compound & symmetry & system & functional & remark & result \\
\hline
monoclinic Gd2Ag2TeSe3 & #8 & - & r2SCAN+rVV10 & - & sizes of spin moments (with spin-orbit coupling, Gd) 6.96 μB \\
monoclinic Li2Cr3WO8 & #9 & - & r2SCAN+U & - & formation energy -2.3 eV/atom \\
monoclinic Ba6Rh2AsBr3 & #12 & - & HSE06 hybrid DFT & - & calculated band gap 1.2 eV \\
monoclinic Ba2SiSe4 & #11 & Se antisite on the Si site, growth conditions giving the lowest defect formation energy & r2SCAN+rVV10 with HSE06 band edges & further charges may be stable & formation energy with Fermi level in mid gap 1.22 eV \\
KDyS2(0001) on a Ba2NF(0001) substrate & - & - & r2SCAN+rVV10 & - & work of separation 0.38 J/m²; shortest distance across 2.73 Å; interface dipole -0.35 eV \\
monoclinic CaCuP2O7 & #14 & - & B3LYP & - & spin moment of Cu 0.77 μB \\
orthorhombic Rb2NaAlSb2 & #72 & - & r2SCAN+rVV10 & - & electrons per atom (filled shells, Rb 4p) 6.0; band centre from the valence band top (filled shells, Rb 4p) -12.00 eV; electrons per atom (filled shells, Al 3p) 2.0; electrons per atom (filled shells, Sb 5s) 1.6; band centre from the valence band top (filled shells, Sb 5s) -8.30 eV; electrons per atom (filled shells, Sb 5p) 4.3 \\
tetragonal Mg2Zn & #140 & - & r2SCAN meta-GGA & - & unscreened plasma energy of free electrons 7.43 eV; least unscreened plasma energy over polarisations 7.32 eV; lowest plasmon 11.60 eV; plasmonic quality −ε1/ε2 at 633 nm 1.8; sunlight absorbed by an opaque piece 15 %; daylight through a 10 nm film 19 % \\
monoclinic BaNi(SeO3)2 & #15 & - & r2SCAN+U shifted to the HSE06 gap & - & onset of direct absorption at 1 per μm 3.75 eV; calculated onset above band gap 0.25 eV; onset of direct absorption at 10 per μm 4.06 eV; direct absorption at 589 nm 0.00 per μm; efficiency of an ideal solar cell 0.5 μm thick by direct absorption 0.4 % \\
tetragonal HfSc7As4 & #121 & - & GGA-PBEsol & - & elastic Debye temperature 398.4 K \\
tetragonal YMnFeB2 & #119 & - & r2SCAN meta-GGA & - & unscreened plasma energy of free electrons 3.21 eV; least unscreened plasma energy over polarisations 1.87 eV; lowest plasmon 18.38 eV; sunlight absorbed by an opaque piece 49 %; daylight through a 10 nm film 31 %; width of hyperbolic range 0.05 eV \\
monoclinic Hg2CdS3 & #9 & n-type conduction & HSE06 with spin–orbit coupling & - & Seebeck coefficient at 900 K (doping 1e+18 per cm³) -349 μV/K; Seebeck coefficient at 900 K (doping 1e+19 per cm³) -172 μV/K \\